{"compound": "2H-niobium(IV) sulfide", "method": "r²SCAN+D3(BJ)", "formation enthalpy [eV/atom]": -1.3, "observed": "NbS2 (phase not stated): formation enthalpy -356 kJ/mol (298.15 K)"}
{"compound": "Y3PtIn3Sn2", "space_group": "P-62m", "system": "119Sn Mössbauer spectrum", "method": "r²SCAN", "Sn isomer shift δ (vs. CaSnO3 or SnO2) [mm/s]": 1.83, "ΔE_Q(Sn) [mm/s]": 1.36, "EFG V_zz (Sn) [×10²¹ V/m²]": -16.3, "η_Q(Sn)": 0.00}